DFT results

| Formula | Space group | Functional | Result |
|---|---|---|---|
| AuSb2O6 | P42/mnm | r²SCAN | number of 2p electrons per oxygen atom in filled states 5.0; occupied O 2p band center relative to the Fermi level -4.42 eV |
| CaBi₆V₄O₂₀ | P1̄, No. 2 | r²SCAN | number of 2p electrons per oxygen atom in filled states 4.9; occupied O 2p band centre relative to the VBM -2.42 eV |
| Ba₄BiInO₈ | Cmmm, No. 65 | r²SCAN | number of 5p electrons per barium atom in filled states 5.9; occupied Ba 5p band centre relative to the VBM -10.82 eV; number of 6s electrons per bismuth atom in filled states 1.0; occupied Bi 6s band centre relative to the VBM -8.65 eV; number of 6p electrons per bismuth atom in filled states 1.1; occupied Bi 6p band centre relative to the VBM -3.98 eV |
| Sc₂GeAs | Cmcm, No. 63 | r²SCAN | number of 4s electrons per arsenic atom in filled states 1.6; occupied As 4s band center relative to the Fermi level -10.93 eV; number of 4p electrons per arsenic atom in filled states 4.1; occupied As 4p band center relative to the Fermi level -2.85 eV |
| Ca5AgZn2 | I4/mcm | r²SCAN | number of 4d electrons per silver atom in filled states 9.9; occupied Ag 4d band center relative to the Fermi level -4.87 eV; number of 3d electrons per zinc atom in filled states 10; occupied Zn 3d band center relative to the Fermi level -7.37 eV |
| Ag₅Ga₂Al₄ | C2/m, No. 12 | r²SCAN | number of 3p electrons per aluminum atom in filled states 2.3; occupied Al 3p band center relative to the Fermi level -4.19 eV |
| TiSnF₆ | C2/m, No. 12 | r²SCAN | number of 3d electrons per titanium atom in filled states 1.7; occupied Ti 3d band centre relative to the VBM -5.08 eV; number of 5s electrons per tin atom in filled states 1.9; occupied Sn 5s band centre relative to the VBM -2.82 eV; number of 5p electrons per tin atom in filled states 0.6; occupied Sn 5p band centre relative to the VBM -4.98 eV |
| Zr₂SbSe₂ | R3̄m, No. 166 | r²SCAN+rVV10 | number of 4d electrons per zirconium atom in filled states 2.9; number of 5s electrons per antimony atom in filled states 1.5; occupied Sb 5s band center relative to the Fermi level -10.49 eV; number of 5p electrons per antimony atom in filled states 3.8; occupied Sb 5p band center relative to the Fermi level -3.69 eV; number of 4p electrons per selenium atom in filled states 4.5 |